Formula; Symmetry; Method; Result
orthorhombic Pt3MgO6; Cmmm; r²SCAN; "cell volume V (20 atoms) 224.1 Å³; volume per atom 11.20 Å³"
CsCrTe2; R3m; SCAN; "unit cell volume (hexagonal axes) 389.7 Å³; number of atoms in the cell 12"
MgLaPd4In2; R-3m; GGA-PBEsol; "unit cell volume (hexagonal axes) 455.5 Å³; number of atoms in the cell 24"
tetragonal Rh3Ni3Ru2Al8; P4/mmm; r²SCAN; unit cell volume (Z = 1) 203.3 Å³
tetragonal MgHf4Zn; P4/mmm; r²SCAN; "cell volume 126.0 Å³; number of formula units Z 1"
monoclinic In2SiSe5; P2_1/c; r2SCAN+rVV10; "cell volume V 919.0 Å³; number of formula units Z 4; volume per atom 28.72 Å³"
hexagonal LaPtSb; P6_3mc; DFT-LDA; "unit cell volume 144.2 Å³; number of formula units Z 2"
Co2AlGa2; P-3m1; PET-OMat-S (machine-learned potential); "unit cell volume 68.79 Å³; number of formula units Z 1"
trigonal Ga5SbP6; P3m1; GFN1-xTB (tight binding); "conventional cell volume 279.0 Å³; number of atoms in the cell 12"
trigonal Hf2ZrSe3Te3; P3m1; r2SCAN+D3(BJ); cell volume (Z = 1) 250.5 Å³
trigonal InGa3P3Sb; P3m1; DFT-LDA; "volume of the conventional unit cell 183.6 Å³; number of formula units Z 1; volume per atom 22.95 Å³"
trigonal Al3P2As; P3m1; r²SCAN; unit cell volume (Z = 1) 128.1 Å³
Re2O7; C2/m; r2SCAN+rVV10; unit cell volume (Z = 2) 237.6 Å³
HoMn4Ni8; Fmm2; GGA-PBE; "unit cell volume 652.1 Å³; number of formula units Z 4"
orthorhombic Ru3Co; Immm; GGA-PBEsol; "unit cell volume 102.6 Å³; number of atoms in the cell 8"
olivine-type Mg2SiS4; -; r2SCANh; cell volume (Z = 4) 558.0 Å³
orthorhombic Cd2SnGeSb4; Ama2; MACE-MPA-0 (machine-learned potential); "cell volume V 1111 Å³; number of formula units Z 4; volume per atom 34.73 Å³"
tetragonal Cu2FeI4; I-42m; r2SCAN+rVV10; "volume of the conventional unit cell 427.0 Å³; number of atoms in the cell 14; volume per atom 30.50 Å³"
Föppl-structure lithium peroxide; -; r²SCAN; "unit cell volume (8 atoms) 63.29 Å³; volume per atom 7.911 Å³"
tetragonal TiRh2Ga; I4/mmm; HISS; "unit cell volume 110.0 Å³; number of atoms in the cell 8; volume per atom 13.76 Å³"
rhombohedral In3B2P2As3; R3m; GGA-PBEsol; volume of the unit cell (hexagonal axes, Z = 3) 630.5 Å³
tetragonal Hf2VSn; P4/mmm; r²SCAN; "unit-cell volume 78.00 Å³; number of formula units Z 1"
CuInSnSe4; I-4; PET-MAD-S 1.6+D3(BJ) (machine-learned potential); "unit cell volume 365.7 Å³; number of atoms in the cell 14; volume per atom 26.12 Å³"
tetragonal VFe2Ni3; P4/mmm; SevenNet-0 (machine-learned potential); "unit cell volume 69.08 Å³; number of formula units Z 1"